Nb<sub>4</sub>VSn<sub>2</sub> (10-11) (R-3m) (8.0-Å-thick slab) was studied in PBEsol+DMFT, where its largest local d moment surviving at long times in the paramagnet equals 0.932 Bohr magnetons, its max. instantaneous d moment equals 2.177 Bohr magnetons and its mass enhancement m*/m equals 1.387.
MgHf<sub>2</sub>N<sub>3</sub> (Immm) was studied in r2SCAN, where its mean atomic volume equals 11.2 Å³/atom.
Within r²SCAN+U, YVO<sub>3</sub> (C2/c) is found to have a C<sub>11</sub> of 268 GPa, a C<sub>12</sub> of 114 GPa, a C<sub>13</sub> of 139 GPa, a C<sub>22</sub> of 287 GPa, a C<sub>23</sub> of 158 GPa and a C<sub>33</sub> of 295 GPa.
Sb segregated at the SiO<sub>2</sub>/Si(110) interface on the Si site, abrupt interface model (1.59·10¹⁴ at./cm²) was studied in r2SCAN (remark: a nearly equal site gives another shift; an idealized interface; this method failed its lab check), where its impurity energy at the interface relative to the Si interior equals 0.01 eV.
CoFe3Ni4 (P4/mmm) (+3% shear strain between [100] and [001]) was studied in PBEsol+DMFT, where its largest local d moment surviving at long times in the paramagnet equals 2.104 Bohr magnetons and its max. instantaneous d moment equals 2.527 Bohr magnetons.
Within HSE06, LiBa<sub>4</sub>CuO<sub>4</sub>(CO<sub>3</sub>)<sub>2</sub> (I-42m) is found to have a computed bandgap of 2.69 eV.
ScNiAlN (P4/nmm) was studied in r2SCAN, where its mean atomic volume equals 12.8 Å³/atom.
Within r2SCAN, Mo<sub>4</sub>P<sub>3</sub> (Pnma) is found to have an imaginary part of the interband dielectric function at 3 eV of 18 and an imaginary part of the interband dielectric function at 5 eV of 12.
Within r²SCAN+U, Y<sub>2</sub>MgVO<sub>6</sub> (P2<sub>1</sub>/c) is found to have a phonon contribution to the Helmholtz free energy (T = 50 K) of 67 meV atom⁻¹, a phonon contribution to the Helmholtz free energy (T = 100 K) of 66 meV atom⁻¹, a phonon contribution to the Helmholtz free energy (T = 200 K) of 59 meV atom⁻¹, a phonon contribution to the Helmholtz free energy (T = 298 K) of 44 meV atom⁻¹, a phonon contribution to the Helmholtz free energy (T = 600 K) of -37 meV atom⁻¹ and a phonon contribution to the Helmholtz free energy (T = 1000 K) of -200 meV atom⁻¹.
LiCa4B3N6 (Im-3m) was studied in r2SCAN, where its centroid of the Li-projected phonon DOS equals 347 cm⁻¹, its centroid of the Ca-projected phonon DOS equals 199 cm⁻¹, its centroid of the B-projected phonon DOS equals 781 cm⁻¹ and its centroid of the N-projected phonon DOS equals 508 cm⁻¹.
Within PBEsol, InAlPAs (P2221) is found to have a Voigt–Reuss–Hill shear modulus of 35.05 GPa, an E<sub>Hill</sub> of 90.09 GPa, a Poisson's ratio (Hill) of 0.285, a theoretical Vickers hardness (H<sub>v</sub>, empirical model) of 5.292 GPa and an isotropic aggregate V<sub>P</sub> of 5.221 km/s.
Within r2SCAN, Ca<sub>2</sub>LaTaN<sub>4</sub> (Pmn2<sub>1</sub>) is found to have a powder d<sub>eff</sub> of 5.92 pm/V, a largest nonlinear optical coefficient d with fundamental and second harmonic polarised in the same direction of 12.5 pm/V and a Miller's rule coefficient Δ of 0.071 pm/V.
Sr<sub>2</sub>IrPtAl<sub>4</sub> (Amm2) was studied in r2SCAN, where its Ir 5d orbital occupancy per atom equals 8.4, its iridium 5d band centre (filled states only, Fermi level at zero) equals -2.81 eV, its Pt 5d orbital occupancy per atom equals 9.1, its platinum 5d band centre (filled states only, Fermi level at zero) equals -3.98 eV, its Al 3p orbital occupancy per atom equals 2.4 and its aluminum 3p band centre (filled states only, Fermi level at zero) equals -2.91 eV.
Within r2SCAN, CaAu<sub>2</sub> (101) (Imma) (Ca termination above 2 Au) is found to have an isotropic part of the surface stress tensor (positive for tension) of 0.5 N/m.
Ta<sub>2</sub>WRu (Fm-3m) was studied in r2SCAN, where its electronic density of states N(E<sub>F</sub>) with SO coupling equals 0.22 per eV per atom and its cohesive energy E<sub>c</sub> including the spin-orbit interaction equals 7.50 eV atom⁻¹.
WMo<sub>2</sub>Br<sub>12</sub> (P-31m) was studied in r²SCAN+U+rVV10, where its antiferromagnetic transition temperature equals 24 K, its mean-field ordering temperature equals 55 K, its θ<sub>CW</sub> equals -47 K, its magnon band width equals 9.7 meV and its maximum magnon velocity equals 4.2 km/s.
Ba<sub>3</sub>Bi<sub>4</sub>O<sub>12</sub> (Im-3m) was studied in r²SCAN+rVV10, where its mass density equals 7.71 g/cm3, its energy above the convex hull of competing phases equals 21 meV atom⁻¹, its cohesive energy (E<sub>coh</sub>) equals 4.50 eV atom⁻¹ and its N(E<sub>F</sub>) equals 0.08 per eV per atom.
Within r²SCAN with spin–orbit coupling, electrons in the conduction band of MgSi<sub>2</sub>B<sub>12</sub> (Pnma) is found to have a 300 K Seebeck coefficient when doped to 1e+18 carriers per cubic centimeter of -514 uV/K, a 300 K Seebeck coefficient when doped to 1e+19 carriers per cubic centimeter of -318 uV/K, a 300 K Seebeck coefficient when doped to 1e+20 carriers per cubic centimeter of -141 uV/K and a 300 K Seebeck coefficient when doped to 1e+21 carriers per cubic centimeter of -43 uV/K.
C20H24BrNO3 (P1) was studied in HSE06, where its computed bandgap equals 3.77 eV.
Within r2SCAN, Ir3In2Al (P4/mmm) (+2.4% biaxial strain in the (001) plane) is found to have a lowest zone-centre optic mode frequency (negative when imaginary) of 63.21 cm⁻¹.
Within r²SCAN+U+rVV10, MnMoTeO<sub>6</sub> (P2<sub>1</sub>2<sub>1</sub>2) is found to have a hole effective mass along the b axis of 3.4 m_0, a hole mass along the a-axis of 8.1 m_0 and a hole mass parallel to the c-axis of 23 m_0.
Within r²SCAN shifted to the HSE06 gap, Cd3Al2Si3O12 (Ia-3d) is found to have a n<sub>∞</sub> of 1.79, a high-frequency dielectric constant of 3.19, a real part of the complex refractive index at 589 nm of 1.81, an Abbe number of 61, a direct-transition absorption onset at α = 1 × 10⁴ cm⁻¹ of 5.79 eV and a computed E<sub>onset</sub> − E<sub>g</sub> of 0.83 eV. When it is measured, the refractive index is 1.817 (at 589 nm).
Within r²SCAN+rVV10 with HSE06 band edges, H<sub>i</sub> in MgGa<sub>2</sub>Se<sub>2</sub>S<sub>2</sub> (R-3m) (under the most favorable growth conditions for the defect) is found to have an E<sub>form</sub> (E<sub>F</sub> at midgap) of 1.06 eV.
Within r2SCAN, AgScSi<sub>2</sub>O<sub>6</sub> (C2/c) is found to have a C<sub>46</sub> of -3.2 GPa.